Computed values

## Sc₂Ru₄Ga₃ [C2/m, #12]
DFT (r2SCAN) results
elastic modulus c11: 264 GPa
elastic modulus c12: 126 GPa
elastic modulus c13: 121 GPa
elastic modulus c22: 259 GPa
elastic modulus c23: 94.8 GPa
elastic modulus c33: 271 GPa

## NpBeP [P63/mmc]
DFT (r2SCAN) results
Np spin moment magnitude (with SOC): 3.41 μ_B